formula  symmetry  system  functional  remark  result
tetragonal Pd5InAs  #123  -  r²SCAN  -  imaginary dielectric function ε_2 (interband only) at 3 eV 10; imaginary dielectric function ε_2 (interband only) at 5 eV 5.3
HfZrO4  Pc  Y on Hf's site next to Y on Hf's site, an ordered alloy  HSE06  the host may rearrange around Y_Hf–Y_Hf(+2)  total spin moment for q = +2 2 μB
BaZnP2O7  P-1  (010) surface, ending in ZnO2 over O, from the bulk band edges  HSE06  -  VBM depth below vacuum 8.10 eV
CaSe (100) on a RuSb2 (110) substrate, lattice match 2  -  -  r2SCAN+rVV10  -  interface separation energy 0.406 J/m2; shortest nearest-neighbor distance across the interface 3.01 Å; interface dipole -0.761 eV
orthorhombic BaPbO3  #74  (101) slab  r2SCAN+rVV10  from the mean of two faces 1.6 eV apart; about 1.6 eV more on a face of like energy  CBM depth below vacuum (semi-local functional) 4.66 eV; E_vac − E_VBM (semilocal DFT) 4.96 eV
Ti3NbCN3  R3m  -  GGA-PBEsol  -  lowest ω_opt(Γ) (< 0 if imaginary) 149.1 1/cm; phonon-induced electrical resistivity parallel to the basal plane at 300 K 18.73 μΩ·cm; c-axis resistivity due to electron-phonon scattering at 300 K 31.11 μΩ·cm; total EPC strength λ 0.658; electron mean free path at 300 K 4.074 nm
WCr4Ga  F-43m  -  r²SCAN  -  density of states at the Fermi level with spin-orbit coupling 0.54 per eV per atom
Y8PdGa2  C2/m  -  r²SCAN  -  principal EFG component V_zz at the Pd site 2.16 ×10²¹ V/m²; EFG asymmetry (Pd) 0.74; modulus of the palladium nuclear quadrupole coupling e²Qq/h 34.5 MHz; highest zero-field quadrupole resonance frequency of the Pd nuclei 9.53 MHz; principal EFG component V_zz at the Ga site 3.29 ×10²¹ V/m²; EFG asymmetry (Ga) 0.11
monoclinic MgCdSnSe2S  #8  -  PET-OMat-S (machine-learned potential)  -  volume per atom 23.3 A^3/atom
UAg2Si2  I4/mmm  -  r²SCAN  -  total magnetic moment per atom 0.00 μB per atom
tetragonal Ni2MnAl  #123  -  r²SCAN  -  intraband plasma frequency 5.54 eV; r.m.s. Fermi speed 6.53 ×10⁵ m/s; ρ_0 × λ 11.2 ×10⁻¹⁶ Ω m²; lowest free-carrier plasma energy 5.18 eV; ω_p,max 6.19 eV; resistivity–mean free path product along the best axis 7.67 ×10⁻¹⁶ Ω m²
cubic Mg6VO8  #225  -  HSE06  -  largest sphere-integrated V moment magnitude 0.79 μB
YB2 (11-20) on a hexagonal Co (10-11) substrate  -  -  r2SCAN+rVV10  -  interface separation energy 3.27 J/m2; shortest nearest-neighbor distance across the interface 1.98 Å; work function difference (film minus the substrate) -1.70 eV
monoclinic LiBiW2O8  #13  -  r²SCAN  -  occupation n_6s per Bi atom 1.8; bismuth 6s band centre (filled states only, valence band top at zero) -8.41 eV; occupation n_6p per Bi atom 1.1; bismuth 6p band centre (filled states only, valence band top at zero) -4.94 eV; occupation n_5d per W atom 3.1; tungsten 5d band centre (filled states only, valence band top at zero) -5.04 eV
a-Al0.5Si0.5N1.17 deposited on GaN  -  -  r²SCAN  a learned potential made the glass  dielectric film density 2.80 g/cc; optical permittivity of the dielectric 3.96
triclinic PbBi6O4(PO4)4  #2  -  r²SCAN  -  nearest-neighbour P–O distance 1.54 Å; nearest-neighbour Bi–O distance 2.12 Å; nearest-neighbour Pb–O distance 2.56 Å
fergusonite LaNbO4  -  (11-1) slab, top layer O, then La, from the bulk band edges  HSE06  -  E_vac − E_CBM 0.85 eV
orthorhombic Al4SnO7  #31  (110) slab, top layer O, then Sn, from the bulk band edges  r²SCAN  -  E_vac − E_CBM 2.51 eV
GdScO3  R-3  -  r2SCAN and HSE06  -  highest polar LO phonon frequency 673 1/cm
trigonal RbCaUBr6  #163  -  r2SCAN+U  -  saturation magnetisation μ_0M_s 0.096 T
orthorhombic Zr2TaIr3  #71  -  r²SCAN  -  shear modulus G 81.0 GPa; E-modulus 217 GPa; negative ratio of transverse to axial strain 0.34; mass density 14.6 g/cc; bulk modulus −V(∂P/∂V) 222 GPa; universal elastic anisotropy index 0.61
hexagonal Y3AuIn3Ge2  #189  -  r²SCAN  -  principal EFG component V_zz at the Y site 0.89 ×10²¹ V/m²; principal EFG component V_zz at the In site -6.31 ×10²¹ V/m²; EFG asymmetry (In) 0.38; modulus of the indium nuclear quadrupole coupling e²Qq/h 118 MHz; highest zero-field quadrupole resonance frequency of the In nuclei 19.4 MHz
monoclinic Mn2Pd2Au  #12  -  r²SCAN  -  principal EFG component V_zz at the Mn site 0.62 ×10²¹ V/m²; EFG asymmetry (Mn) 0.41; modulus of the manganese nuclear quadrupole coupling e²Qq/h 4.96 MHz; highest zero-field quadrupole resonance frequency of the Mn nuclei 1.44 MHz; principal EFG component V_zz at the Pd site -1.77 ×10²¹ V/m²; EFG asymmetry (Pd) 0.36
MgZr5Ni6  Immm  -  r²SCAN  -  density of states at the Fermi energy 0.80 per eV per atom